First-principles data

YCuSi2 (Cmcm, orthorhombic) / r²SCAN / second-order elastic constant C44: 79.2 GPa / second-order elastic constant C55: 59.1 GPa / second-order elastic constant C66: 86.5 GPa
(1 0 0) Ba2TaO5 surface (Pnma, orthorhombic), top layer BaO2, then O, Ta and Ba, from the bulk band edges / HSE06 / surface ionisation energy: 6.5 eV
Mg3Te2S (Cc, monoclinic), (001) biaxial strain, ε = +0.75% / TASK / calculated E_gap: 4.2 eV
CsRb2Au3Bi2 (R-3m, rhombohedral) / LAK / calculated minimum direct band gap: 1.290 eV
PbCu2(SeO3)2Br2 (Cmcm, orthorhombic) / r²SCAN / E_hull: 0.0 meV/atom / E_coh: 3.58 eV per atom / D_calc: 5.35 g/cm³ / formation energy with SOC: -0.829 eV per atom
Cs3RbZn2Cl8 (P-3m1, trigonal) / r2SCAN+rVV10 / me*: 0.43 m0
Zn2TeSe (R3m, rhombohedral) / r2SCAN+rVV10 and r2SCAN / second-order elastic constant C11: 101 GPa / second-order elastic constant C12: 39.7 GPa / second-order elastic constant C13: 34.4 GPa / second-order elastic constant C33: 109 GPa / second-order elastic constant C44: 23.4 GPa / second-order elastic constant C14: -9.5 GPa
Sr3Ca3SnS8 (R-3m, rhombohedral) / r2SCAN+rVV10 shifted to the HSE06 gap / ordinary refractive index at 589 nm: 2.32 / refractive index along the c axis at 589 nm: 2.31
C14H6BiClN2O4 (P-1) / r2SCAN+rVV10 / per-atom electron population of the occupied Bi(6s) states: 1.9 / occupied Bi 6s band center relative to the valence band maximum: -8.35 eV / per-atom electron population of the occupied Bi(6p) states: 1.4 / occupied Bi 6p band center relative to the valence band maximum: -3.73 eV / per-atom electron population of the occupied C(2p) states: 2.6 / occupied C 2p band center relative to the valence band maximum: -5.20 eV
Eu4NiRe2O12 (R3m) / r2SCAN+U / D_calc: 8.65 g/cm³
BaSrGa4O8 (P1, triclinic) / LDA / hole effective mass mh* harmonically averaged over directions: 1.302 m0
LaSc2Te4 (Cmcm, orthorhombic) / r2SCAN+rVV10 / abs. cross section per particle volume (small sphere in water, 400–700 nm): 6.9 μm²/μm³ / abs. cross section per particle volume (small sphere in water, 700–1350 nm): 4.5 μm²/μm³
La3NiAl5 (P-62m, hexagonal) / HSE06 (remark: without LO-TO splitting) / ω_max(Γ): 266 cm^-1
CuCoZrS4 (Imma, orthorhombic) / r²SCAN / second-order elastic constant C44: 44.0 GPa / second-order elastic constant C55: 35.0 GPa / second-order elastic constant C66: 33.0 GPa
Ca2IrB (R3m, rhombohedral) / r2SCAN+rVV10 / layer exfoliation energy: 84.8 meV/Å^2 / E_exfol/atom: 245 meV/atom / monolayer DOS at EF: 0.66 per eV per atom / single-layer work function Φ: 3.73 eV / monolayer thickness t (top to bottom atomic plane): 4.12 angstrom
B13C2 (R-3m, rhombohedral), dilute solid solution of silicon / r²SCAN (remark: it replaces B; with a chemical potential of -0.02 eV for the replaced atom) / E_sol relative to the pure solute element: 0.21 eV
Sc10Sn3Te3 (P-62m, hexagonal) / r²SCAN / net spin magnetic moment including spin–orbit interaction: 3.31 μB per formula unit
Mg3WN4 (Pmn21) / r²SCAN / shear modulus μ: 61.9 GPa / tensile modulus: 160 GPa / ν: 0.29 / D_calc: 5.05 g/cm³ / bulk modulus (K): 127 GPa / universal elastic anisotropy (AU): 0.18
Mg2MnI6, neutral V_Mn defect in a sheet, vs. pure elements, 36 atoms/cell / optPBE-vdW (remark: doubtful: it includes the strain energy of another functional's geometry) / ΔEf: 2.4 eV
In2GaAlAs3P (Cm), +2% biaxial strain in the (001) plane / r2SCAN+SOC / elastic strain energy: 7.256 meV/atom / ⟨σ∥⟩ (tension positive): 2.297 GPa
Zn2SiO5 (Imm2, orthorhombic), hole transport / HSE06 + SOC (remark: The holes are so heavy that they may hop rather than move in bands, which the calculation assumes) / peak thermoelectric power factor per relaxation time at 300 K: 8.6 ×10¹⁰ W/(m K² s) / peak thermoelectric power factor per relaxation time at 600 K: 6.6 ×10¹⁰ W/(m K² s) / peak thermoelectric power factor per relaxation time at 900 K: 4.9 ×10¹⁰ W/(m K² s)
anapaite (Ca2Fe(PO4)2·4H2O), (0 0 1) surface, top layer O, then OH, from the bulk band edges / HSE06 / surface ionisation energy: 6.3 eV
C18H8N4O2 (C2/m, monoclinic) / HSE06+D3 / calculated minimum direct band gap: 2.892 eV
Ca2Rh4Ga3Sn (P-4m2) / r²SCAN (remark: metallic, and in good metals electrons carry most of the heat) / K/μ: 4.30 / speed of sound (longitudinal): 4.48 km/s / shear sound velocity: 1.89 km/s / Debye sound velocity vD: 2.13 km/s / Debye temperature θD: 239 K / amorphous limit of the lattice thermal conductivity: 0.65 W m⁻¹ K⁻¹
C12H14CoF2N2O8 (C2/m, monoclinic) / r2SCAN+rVV10 / second-order elastic constant C11: 36.9 GPa / second-order elastic constant C12: 13.5 GPa / second-order elastic constant C13: 29.8 GPa / second-order elastic constant C22: 25.9 GPa / second-order elastic constant C23: 13.2 GPa / second-order elastic constant C33: 54.7 GPa
(1 1 1) Li5Mg2Ag5 surface (C2/m, monoclinic) / r²SCAN / surface energy γ: 0.8 J m⁻²
RbNa2PdO2 (Pnnm, orthorhombic) / r²SCAN / E_hull: 86 meV/atom / E_coh: 3.17 eV per atom / D_calc: 3.98 g/cm³
La4Bi2SbSe (P2/m) / r2SCAN+rVV10 / per-atom electron population of the occupied La(5d) states: 2.0 / per-atom electron population of the occupied La(4f) states: 0.2 / band center ε_4f − EF of occupied La states: -1.86 eV / per-atom electron population of the occupied Bi(6s) states: 1.6 / band center ε_6s − EF of occupied Bi states: -10.72 eV / per-atom electron population of the occupied Bi(6p) states: 3.7
TiNb3C4 (Cmmm, orthorhombic) / r²SCAN / imaginary part of the interband dielectric function at 0.5 eV: 25 / imaginary part of the interband dielectric function at 0.75 eV: 15 / imaginary part of the interband dielectric function at 1 eV: 8.4 / imaginary part of the interband dielectric function at 1.25 eV: 7.4 / imaginary part of the interband dielectric function at 1.5 eV: 8.1 / imaginary part of the interband dielectric function at 2 eV: 9.7
RbZn2(BO3)Cl2 (R32, rhombohedral) / r²SCAN / wavenumber ν̃ of the most intense IR line: 1262 cm^-1 / absolute infrared intensity of the most intense band: 2780 km/mol / total infrared intensity: 4125 km/mol / maximum polar-mode LO frequency ωLO: 1322 cm^-1
(1 0 0) MgHgS2 surface (Pna21, orthorhombic), film thickness 14.2 Å / HSE06 / surface ionisation energy: 6.6 eV
(1 0 0) Rb4OBr2 surface (I4/mmm, tetragonal), film thickness 5.4 Å / PBEsol+D3 / conduction band minimum below the vacuum level: 0.6 eV